Task: estimate the r2SCAN+rVV10 with HSE06 band edges result for the W0.75Mo0.25Se2/PtTeS vdW heterojunction (remark: unreliable, as it has next to no gap).
Answer: conduction band offset ΔEc (positive if lower in PtTeS) 1.50 eV

Task: estimate the r2SCAN+rVV10 with HSE06 band edges result for BN on MoTe2.
Answer: conduction band offset ΔEc (positive if lower in MoTe2) 2.61 eV

Task: estimate the r2SCAN+rVV10 with HSE06 band edges result for BN on ZrNBr.
Answer: conduction band offset ΔEc (positive if lower in ZrNBr) 3.39 eV

Q: What does r2SCAN+rVV10 with HSE06 band edges give for the HfS2/PtS2 vdW heterojunction?
A: The conduction band offset ΔEc (positive if lower in PtS2) is -0.580 eV.